DFT results

K3Pu2ZrTe6 (C2/m) was studied in r2SCAN+rVV10, where its formation energy equals -1.36 eV per atom. Mg3Ni2Ga (Fd-3m) (double counting: fixed, bands: pbesol, kelvin: 600) was studied in PBEsol+DMFT at 600 K with a fixed double counting, where its resistivity's change with a tenth of the assumed scattering rate equals 87 %. C20H22N4O6S2 (#2) was studied in r2SCAN+rVV10, where its electrons per atom (filled shells, C 2p) equals 2.8, its band centre from the valence band top (filled shells, C 2p) equals -5.16 eV, its electrons per atom (filled shells, H 1s) equals 0.6, its band centre from the valence band top (filled shells, H 1s) equals -5.79 eV, its electrons per atom (filled shells, O 2p) equals 4.7 and its band centre from the valence band top (filled shells, O 2p) equals -3.72 eV. Cs2CdS2 (#72) (+0.8% equibiaxial strain in (010)) was studied in DFT (PBEsol) (remark: without LO-TO splitting), where its highest zone-center phonon frequency equals 266 cm⁻¹. K2Cu3S2F (#166) was studied in r2SCAN+rVV10, where its volume equals 21.4 Å³ per atom. RbK4CuAs2 (#194) was studied in r2SCAN+rVV10, where its electron density of states mass equals 0.26 m_e, its effective density of conduction states at 300 K equals 3.4e+18 per cm³, its distance to the next conduction band equals 0.82 eV, its hole mass equals 4.5 m_e, its hole density of states mass equals 13 m_e and its effective density of valence states at 300 K equals 1.2e+21 per cm³. Within r2SCAN meta-GGA, YMg2Ag (#63) is found to have a shear modulus of 18.4 GPa, a Young's modulus of 49.6 GPa, a Poisson ratio of 0.35, a density of 4.37 g/cm³, a hydrostatic bulk modulus of 54.6 GPa and a universal anisotropy index of 6.6. Cs3LaPu2Te6 (#12) was studied in r2SCAN+rVV10, where its mean Bader basin volume (Cs) equals 40.9 Å³, its mean Bader basin volume (La) equals 24.0 Å³, its mean Bader basin volume (Pu) equals 23.9 Å³ and its mean Bader basin volume (Te) equals 50.5 Å³. Within DFT-LDA, Pb2Mg2SSe3 (P3m1) (remark: doubtful: it includes the strain energy of another functional's geometry) is found to have a formation energy of -0.77 eV per atom. Within r2SCAN+rVV10 and r2SCAN, Bi2TeSe2 (#160) is found to have an electron Frohlich coupling of 0.428, an electron polaron binding of 7.4 meV, an electron polaron mass of 0.17 m_e, a hole Frohlich coupling of 0.589, a hole polaron binding of 10 meV and a hole polaron mass of 0.35 m_e. Sc3Ru4In (#229) (gap: HSE06, wavelength: 365, period: 100, width: 30, height: 150) was studied in Meep, on r2SCAN, where its wire-grid extinction ratio at 365 nm equals 44.5 dB and its wire-grid transmittance at 365 nm equals 61 %. Within r2SCAN meta-GGA, Sr3PtAu3 (#12) is found to have an electrons per atom (filled shells, Pt 5d) of 9.5, a band centre from the Fermi level (filled shells, Pt 5d) of -2.54 eV, an electrons per atom (filled shells, Au 5d) of 9.8 and a band centre from the Fermi level (filled shells, Au 5d) of -4.64 eV. La3Cu3In (#63) was studied in r2SCAN meta-GGA, where its mean Bader charge (La) equals 1.19 e, its mean Bader charge (Cu) equals -0.89 e and its mean Bader charge (In) equals -0.89 e. ordered Hg0.5Cd1.5AsBr (#51) was studied in r2SCAN+rVV10, where its field gradient Vzz (As) equals 4.84 ×10²¹ V/m², its field gradient's asymmetry (As) equals 0.15, its quadrupole coupling size (As) equals 36.4 MHz and its highest NQR line (As) equals 18.3 MHz. Cu3Co (#166) was studied in r2SCAN meta-GGA, where its theoretical band gap equals 0.00 eV. GaTaO4 (#30) was studied in r2SCAN meta-GGA, where its density equals 8.19 g/cm³, its energy above competing phases equals 27 meV/atom and its cohesive energy equals 6.35 eV/atom. cubic TbHg(100)/cubic AlAs(110) was studied in r2SCAN+rVV10 (remark: this method failed a lab check: work of separation), where its work of separation equals 2.10 J/m². SO3 (#14) was studied in HSE06+D3(BJ), where its theoretical smallest direct gap equals 7.850 eV. Electrons in Ta2NiSe7 (#12) was studied in r2SCAN + SOC (remark: The undoped crystal's own electrons and holes change the coefficient by 10 μV/K or more up to 10²⁰ per cm³ at 300 K, up to 10²⁰ at 600 K and up to 10²¹ at 900 K, and the second set's often at heavier doping and lower temperature too. Those values, of which some even have their sign reversed, hang on the overlap, and on giving electrons and holes the same relaxation time. r2SCAN can close a real gap. HSE06 gives these bands no gap), where its Seebeck coefficient at 600 K (doping 1e+18 per cm³) equals 1 μV/K, its Seebeck coefficient at 600 K (doping 1e+19 per cm³) equals 0 μV/K, its Seebeck coefficient at 600 K (doping 1e+20 per cm³) equals -3 μV/K and its Seebeck coefficient at 600 K (doping 1e+21 per cm³) equals -34 μV/K. Hf22.1Al13.5O64.4 glass was studied in r2SCAN+rVV10 (remark: a learned potential made the glass), where its Cahill-Pohl minimum thermal conductivity at 300 K equals 1.0 W/(m K), its Cahill-Pohl minimum thermal conductivity at high temperature equals 1.2 W/(m K), its longitudinal speed of sound equals 5.24 km/s and its transverse speed of sound equals 2.75 km/s. Within r2SCAN+D3(BJ), RbCuF6 (#148) (remark: doubtful: it includes the strain energy of another functional's geometry) is found to have a formation energy of -1.56 eV per atom. Within r2SCAN+U+rVV10, RbPbVBr6 (#5) is found to have an electron density of states mass of 9.3 m_e, an effective density of conduction states at 300 K of 7.1e+20 per cm³, a distance to the next conduction band of its spin of 1.20 eV, a distance to the conduction bottom of the other spin of 1.29 eV, a hole mass of 2.8 m_e and a hole density of states mass of 2.6 m_e. Within HSE06 hybrid DFT, GdTiNbO6 (P21/c) (remark: the magnetic order is undecided) is found to have a largest atomic moment of 6.87 μB, a magnetisation of 0.00 T and a lead of parallel spins over the best other order of 0.0 meV per magnetic atom. WB2 (#59) was studied in r2SCAN meta-GGA, where its interband ε2 (0.5 eV) equals 23, its interband ε2 (0.75 eV) equals 25, its interband ε2 (1 eV) equals 24, its interband ε2 (1.25 eV) equals 20, its interband ε2 (1.5 eV) equals 20 and its interband ε2 (2 eV) equals 20.